Calculated properties

r²SCAN+rVV10 predicts that Ag5InTe6 (space group No. 12) has a normalized first moment of the occupied Te 5s projected density of states about EF of -11.28 eV, a n(Te 5p) per atom summed over filled states of 4.5 and a normalized first moment of the occupied Te 5p projected density of states about EF of -2.78 eV.

r²SCAN+rVV10 gives Cs2AgU3S8 (space group Cm) a normalized first moment of the occupied U 5f projected density of states about EF of -1.20 eV, a n(S 3p) per atom summed over filled states of 4.5 and a normalized first moment of the occupied S 3p projected density of states about EF of -2.90 eV.

r²SCAN+rVV10 gives CsPuVS4 (space group No. 11) a normalized first moment of the occupied V 3d projected density of states about EF of -3.22 eV, a n(S 3p) per atom summed over filled states of 4.6 and a normalized first moment of the occupied S 3p projected density of states about EF of -3.42 eV.

r²SCAN+rVV10 gives Ag2SbSe2S (space group No. 36) a normalized first moment of the occupied Se 4p projected density of states about EF of -2.64 eV, a n(S 3p) per atom summed over filled states of 4.7 and a normalized first moment of the occupied S 3p projected density of states about EF of -2.72 eV.

r²SCAN+rVV10 gives AgSn3Te4 (space group No. 13) a normalized first moment of the occupied Te 5s projected density of states about EF of -11.41 eV, a n(Te 5p) per atom summed over filled states of 4.3 and a normalized first moment of the occupied Te 5p projected density of states about EF of -2.94 eV.

r2SCAN meta-GGA predicts that Y6Si2Se3S (space group C2/m) has a normalized first moment of the occupied S 3p projected density of states about EF of -5.19 eV.

r2SCAN meta-GGA gives RbPdNp2S4 (space group Cmcm) a normalized first moment of the occupied Np 5f projected density of states about EF of -0.85 eV, a n(S 3p) per atom summed over filled states of 4.6 and a normalized first moment of the occupied S 3p projected density of states about EF of -3.49 eV.

r²SCAN+U+rVV10 predicts that AgPb2MnCl8 (space group P2/m) has a normalized first moment of the occupied Mn 3d projected density of states about EF of -3.23 eV, a n(Cl 3p) per atom summed over filled states of 5.5 and a normalized first moment of the occupied Cl 3p projected density of states about EF of -2.40 eV.

r2SCAN meta-GGA gives Hf4C2BiAs (space group No. 187) a normalized first moment of the occupied Bi 6p projected density of states about EF of -3.74 eV, a n(As 4s) per atom summed over filled states of 1.5, a normalized first moment of the occupied As 4s projected density of states about EF of -11.17 eV, a n(As 4p) per atom summed over filled states of 3.8 and a normalized first moment of the occupied As 4p projected density of states about EF of -3.09 eV.